Simulation summary

[DFT-r2SCAN] orthorhombic Y4PtGa3 (Pmm2): Fermi-level DOS including spin-orbit effects = 0.81 per eV per atom
[DFT-HSE06] α-quartz SiO2 (P3_221), Mg_Si–C_Si (remark: C_Si–Mg_Si can rearrange into a lower defect): pair binding energy for C_Si^{0} + Mg_Si^{-} ⇌ (C_Si-Mg_Si)^{-} (positive if bound) = 1.17 eV, pair binding energy for C_Si^{0} + Mg_Si^{2-} ⇌ (C_Si-Mg_Si)^{2-} (positive if bound) = 0.89 eV
[DFT-r2SCAN] Cu2CdSnS4 (Ama2): cell volume per atom = 21.4 Å3/atom
[DFT-r2SCAN] BaCu2Al (R-3m): shear modulus μ = 23.0 GPa, E-modulus = 60.5 GPa, Poisson's ratio = 0.31, ρ_calc = 5.27 g cm⁻³, hydrostatic bulk modulus = 52.8 GPa, universal elastic anisotropy index = 4.1
[DFT-r2SCAN] orthorhombic LuSn2 (Cmcm): CIE 1976 lightness = 80, a* coordinate in CIELAB color space = 1, b* = 3, colour coordinate C* (CIELAB) = 3
[MACE-MPA-0 (machine-learned potential)] Rb4NbO4 (C2/m): wavenumber of the lowest-lying optical phonon at the Brillouin zone centre (negative if imaginary) = -180.1 cm⁻¹
[DFT-r2SCAN] orthorhombic Sc2Au4Zn5 (Fmmm): elastic stiffness constant C44 = 15.8 GPa, elastic stiffness constant C55 = 43.0 GPa, elastic stiffness constant C66 = 49.4 GPa
[DFT-r2SCAN] tetragonal scheelite BiVO4 (I41/a): position of the strongest Raman peak = 825 cm⁻¹, area % of the strongest Raman peak = 43, Raman scattering efficiency of the most intense mode = 2600 ×10⁻⁹ per cm per sr, Raman efficiency summed over all modes = 6000 ×10⁻⁹ per cm per sr, Tr(ε∞)/3 = 6.46